Calculated properties

hexagonal Bi2MnY6 [P-62m]; r2SCAN+rVV10; electric field gradient (EFG) Vzz at manganese nuclei: -0.02 ×10²¹ V/m²; electric field gradient (EFG) Vzz at bismuth nuclei: 2.11 ×10²¹ V/m²; (Vxx − Vyy)/Vzz at the Bi site: 0.00; absolute value of eQV_zz/h at the bismuth nucleus: 21.5 MHz; highest Bi NQR frequency: 3.59 MHz
tetragonal TlAgAt2 [I4/mcm]; r2SCAN+rVV10; electric field gradient (EFG) Vzz at silver nuclei: -2.78 ×10²¹ V/m²; (Vxx − Vyy)/Vzz at the Ag site: 0.00; electric field gradient (EFG) Vzz at thallium nuclei: 1.77 ×10²¹ V/m²; (Vxx − Vyy)/Vzz at the Tl site: 0.00; electric field gradient (EFG) Vzz at astatine nuclei: 19.2 ×10²¹ V/m²; (Vxx − Vyy)/Vzz at the At site: 0.40
tetragonal SnPd2Hf2 [P4/mbm]; r2SCAN; electric field gradient (EFG) Vzz at hafnium nuclei: 21.4 ×10²¹ V/m²; (Vxx − Vyy)/Vzz at the Hf site: 0.67; absolute value of eQV_zz/h at the hafnium nucleus: 1740 MHz; highest Hf NQR frequency: 355 MHz; electric field gradient (EFG) Vzz at palladium nuclei: -5.85 ×10²¹ V/m²; (Vxx − Vyy)/Vzz at the Pd site: 0.26
tetragonal IrSrBN [P4/nmm]; r2SCAN; electric field gradient (EFG) Vzz at nitrogen nuclei: -1.52 ×10²¹ V/m²; (Vxx − Vyy)/Vzz at the N site: 0.00; absolute value of eQV_zz/h at the nitrogen nucleus: 0.752 MHz; highest N NQR frequency: 0.564 MHz
hexagonal RuBr3 (ruthenium(III) bromide) [P63/mcm]; r2SCAN+rVV10; electric field gradient (EFG) Vzz at ruthenium nuclei: 8.97 ×10²¹ V/m²; (Vxx − Vyy)/Vzz at the Ru site: 0.00; absolute value of eQV_zz/h at the ruthenium nucleus: 99.8 MHz; highest Ru NQR frequency: 29.9 MHz; electric field gradient (EFG) Vzz at bromine nuclei: -37.9 ×10²¹ V/m²; (Vxx − Vyy)/Vzz at the Br site: 0.29
Ca2Ir2Sb [C2/c]; r2SCAN; electric field gradient (EFG) Vzz at calcium nuclei: 3.10 ×10²¹ V/m²; (Vxx − Vyy)/Vzz at the Ca site: 0.98; absolute value of eQV_zz/h at the calcium nucleus: 3.05 MHz; highest Ca NQR frequency: 0.587 MHz; electric field gradient (EFG) Vzz at antimony nuclei: 8.92 ×10²¹ V/m²; (Vxx − Vyy)/Vzz at the Sb site: 0.81
tetragonal Al2AuHf2 [P4/mbm]; r2SCAN; electric field gradient (EFG) Vzz at hafnium nuclei: -22.1 ×10²¹ V/m²; absolute value of eQV_zz/h at the hafnium nucleus: 1801 MHz; highest Hf NQR frequency: 386 MHz; electric field gradient (EFG) Vzz at aluminum nuclei: -1.48 ×10²¹ V/m²; (Vxx − Vyy)/Vzz at the Al site: 0.16
tetragonal Pd2LaAs2 [P4/nmm]; r2SCAN; electric field gradient (EFG) Vzz at lanthanum nuclei: -1.40 ×10²¹ V/m²; (Vxx − Vyy)/Vzz at the La site: 0.00; absolute value of eQV_zz/h at the lanthanum nucleus: 6.98 MHz; highest La NQR frequency: 1.49 MHz
rhombohedral AlNi2Y [R-3m]; r2SCAN; electric field gradient (EFG) Vzz at aluminum nuclei: 4.18 ×10²¹ V/m²; (Vxx − Vyy)/Vzz at the Al site: 0.00; absolute value of eQV_zz/h at the aluminum nucleus: 14.8 MHz; highest Al NQR frequency: 4.44 MHz
Y2C2Te [C2/c]; r2SCAN; electric field gradient (EFG) Vzz at yttrium nuclei: -8.69 ×10²¹ V/m²; (Vxx − Vyy)/Vzz at the Y site: 0.28; electric field gradient (EFG) Vzz at carbon nuclei: -4.90 ×10²¹ V/m²; (Vxx − Vyy)/Vzz at the C site: 0.23; electric field gradient (EFG) Vzz at tellurium nuclei: 7.00 ×10²¹ V/m²; (Vxx − Vyy)/Vzz at the Te site: 0.20
Ti3ZnCN [P-3m1]; r2SCAN; electric field gradient (EFG) Vzz at nitrogen nuclei: 0.22 ×10²¹ V/m²; (Vxx − Vyy)/Vzz at the N site: 0.00; absolute value of eQV_zz/h at the nitrogen nucleus: 0.110 MHz; highest N NQR frequency: 0.082 MHz
hexagonal Bi2GaZr6 [P-62m]; r2SCAN; electric field gradient (EFG) Vzz at gallium nuclei: -6.38 ×10²¹ V/m²; (Vxx − Vyy)/Vzz at the Ga site: 0.00; absolute value of eQV_zz/h at the gallium nucleus: 26.4 MHz; highest Ga NQR frequency: 13.2 MHz; electric field gradient (EFG) Vzz at bismuth nuclei: 6.80 ×10²¹ V/m²; (Vxx − Vyy)/Vzz at the Bi site: 0.00
orthorhombic Bi2Se2S [Immm]; r2SCAN+rVV10; electric field gradient (EFG) Vzz at sulfur nuclei: -12.0 ×10²¹ V/m²; (Vxx − Vyy)/Vzz at the S site: 0.05; absolute value of eQV_zz/h at the sulfur nucleus: 20.1 MHz; highest S NQR frequency: 10.0 MHz
tetragonal Ba3GeO5 [P4/ncc]; r2SCAN; electric field gradient (EFG) Vzz at germanium nuclei: -2.65 ×10²¹ V/m²; (Vxx − Vyy)/Vzz at the Ge site: 0.00; absolute value of eQV_zz/h at the germanium nucleus: 12.6 MHz; highest Ge NQR frequency: 2.09 MHz
orthorhombic AuYSi [Immm]; r2SCAN; electric field gradient (EFG) Vzz at yttrium nuclei: -1.38 ×10²¹ V/m²; (Vxx − Vyy)/Vzz at the Y site: 0.83; electric field gradient (EFG) Vzz at silicon nuclei: -0.81 ×10²¹ V/m²
hexagonal W3Zr4 [P6/mmm]; r2SCAN; electric field gradient (EFG) Vzz at tungsten nuclei: 7.96 ×10²¹ V/m²; (Vxx − Vyy)/Vzz at the W site: 0.32
Li(N2H4)2(BH4) [Pca21]; r2SCAN+rVV10; electric field gradient (EFG) Vzz at lithium nuclei: -0.13 ×10²¹ V/m²; (Vxx − Vyy)/Vzz at the Li site: 0.89; absolute value of eQV_zz/h at the lithium nucleus: 0.126 MHz; highest Li NQR frequency: 0.071 MHz; electric field gradient (EFG) Vzz at boron nuclei: -0.12 ×10²¹ V/m²; (Vxx − Vyy)/Vzz at the B site: 0.37
tetragonal TaO(PO4) (tantalum oxyphosphate) [P4/n]; r2SCAN; electric field gradient (EFG) Vzz at tantalum nuclei: -10.8 ×10²¹ V/m²; (Vxx − Vyy)/Vzz at the Ta site: 0.00; absolute value of eQV_zz/h at the tantalum nucleus: 824 MHz; highest Ta NQR frequency: 177 MHz; electric field gradient (EFG) Vzz at phosphorus nuclei: 1.61 ×10²¹ V/m²; (Vxx − Vyy)/Vzz at the P site: 0.00
trigonal Sr3BaNa8 [P3m1]; r2SCAN; electric field gradient (EFG) Vzz at barium nuclei: -0.25 ×10²¹ V/m²; (Vxx − Vyy)/Vzz at the Ba site: 0.00; absolute value of eQV_zz/h at the barium nucleus: 1.41 MHz; highest Ba NQR frequency: 0.704 MHz
hexagonal PdNiSi [P-62m]; r2SCAN; electric field gradient (EFG) Vzz at nickel nuclei: 0.88 ×10²¹ V/m²; (Vxx − Vyy)/Vzz at the Ni site: 0.71; absolute value of eQV_zz/h at the nickel nucleus: 3.46 MHz; highest Ni NQR frequency: 1.87 MHz
orthorhombic Ga2PdMg4 [Cmmm]; r2SCAN; electric field gradient (EFG) Vzz at palladium nuclei: -1.20 ×10²¹ V/m²; (Vxx − Vyy)/Vzz at the Pd site: 0.52; absolute value of eQV_zz/h at the palladium nucleus: 19.2 MHz; highest Pd NQR frequency: 5.50 MHz; electric field gradient (EFG) Vzz at gallium nuclei: 2.94 ×10²¹ V/m²; (Vxx − Vyy)/Vzz at the Ga site: 0.85
orthorhombic Pt2FeZr5 [Pbam]; r2SCAN; electric field gradient (EFG) Vzz at iron nuclei: 14.2 ×10²¹ V/m²; (Vxx − Vyy)/Vzz at the Fe site: 0.53
orthorhombic PdNb2Ta [Cmmm]; r2SCAN; electric field gradient (EFG) Vzz at tantalum nuclei: -5.63 ×10²¹ V/m²; (Vxx − Vyy)/Vzz at the Ta site: 0.79; absolute value of eQV_zz/h at the tantalum nucleus: 431 MHz; highest Ta NQR frequency: 86.3 MHz; electric field gradient (EFG) Vzz at niobium nuclei: 4.29 ×10²¹ V/m²; (Vxx − Vyy)/Vzz at the Nb site: 0.09
monoclinic CH3NH3SnI3 [Pm]; r2SCAN+rVV10; electric field gradient (EFG) Vzz at nitrogen nuclei: 1.15 ×10²¹ V/m²; (Vxx − Vyy)/Vzz at the N site: 0.42; absolute value of eQV_zz/h at the nitrogen nucleus: 0.569 MHz; highest N NQR frequency: 0.486 MHz; electric field gradient (EFG) Vzz at tin nuclei: -3.09 ×10²¹ V/m²; (Vxx − Vyy)/Vzz at the Sn site: 0.54
La2TaIr3Si4 [P-4m2]; r2SCAN; electric field gradient (EFG) Vzz at lanthanum nuclei: 3.40 ×10²¹ V/m²; (Vxx − Vyy)/Vzz at the La site: 0.33; absolute value of eQV_zz/h at the lanthanum nucleus: 17.0 MHz; highest La NQR frequency: 3.59 MHz; (Vxx − Vyy)/Vzz at the Ta site: 0.00
tetragonal Rh9CrW2 [P4/mmm]; r2SCAN; electric field gradient (EFG) Vzz at tungsten nuclei: -0.69 ×10²¹ V/m²; (Vxx − Vyy)/Vzz at the W site: 0.00; electric field gradient (EFG) Vzz at chromium nuclei: 0.49 ×10²¹ V/m²; (Vxx − Vyy)/Vzz at the Cr site: 0.00; absolute value of eQV_zz/h at the chromium nucleus: 1.79 MHz; highest Cr NQR frequency: 0.894 MHz
NaBi2Cl7 [P-1]; r2SCAN+rVV10; electric field gradient (EFG) Vzz at sodium nuclei: 0.29 ×10²¹ V/m²; (Vxx − Vyy)/Vzz at the Na site: 0.88; absolute value of eQV_zz/h at the sodium nucleus: 0.718 MHz; highest Na NQR frequency: 0.403 MHz
rhombohedral Ce2SeF4 [R-3m]; r2SCAN+U; electric field gradient (EFG) Vzz at selenium nuclei: -0.89 ×10²¹ V/m²; (Vxx − Vyy)/Vzz at the Se site: 0.41
orthorhombic AlMg [Cmcm]; r2SCAN; electric field gradient (EFG) Vzz at magnesium nuclei: -0.22 ×10²¹ V/m²; (Vxx − Vyy)/Vzz at the Mg site: 0.25; absolute value of eQV_zz/h at the magnesium nucleus: 1.08 MHz; highest Mg NQR frequency: 0.320 MHz; electric field gradient (EFG) Vzz at aluminum nuclei: 1.35 ×10²¹ V/m²; (Vxx − Vyy)/Vzz at the Al site: 0.32
tetragonal NbTaFeO6 [P42nm]; r2SCAN+U; electric field gradient (EFG) Vzz at iron nuclei: 17.4 ×10²¹ V/m²; (Vxx − Vyy)/Vzz at the Fe site: 0.31; electric field gradient (EFG) Vzz at tantalum nuclei: 6.94 ×10²¹ V/m²; (Vxx − Vyy)/Vzz at the Ta site: 0.18; absolute value of eQV_zz/h at the tantalum nucleus: 532 MHz; highest Ta NQR frequency: 114 MHz
monoclinic Cd2Rb2Se2S [C2/m]; r2SCAN+rVV10; electric field gradient (EFG) Vzz at selenium nuclei: -8.83 ×10²¹ V/m²; (Vxx − Vyy)/Vzz at the Se site: 0.76; electric field gradient (EFG) Vzz at sulfur nuclei: 13.6 ×10²¹ V/m²; (Vxx − Vyy)/Vzz at the S site: 0.14; absolute value of eQV_zz/h at the sulfur nucleus: 22.9 MHz; highest S NQR frequency: 11.5 MHz
tetragonal Ga2Nb5Sb [I4/mcm]; r2SCAN; electric field gradient (EFG) Vzz at gallium nuclei: 4.21 ×10²¹ V/m²; (Vxx − Vyy)/Vzz at the Ga site: 0.48; absolute value of eQV_zz/h at the gallium nucleus: 17.4 MHz; highest Ga NQR frequency: 9.04 MHz; electric field gradient (EFG) Vzz at antimony nuclei: 7.58 ×10²¹ V/m²; (Vxx − Vyy)/Vzz at the Sb site: 0.00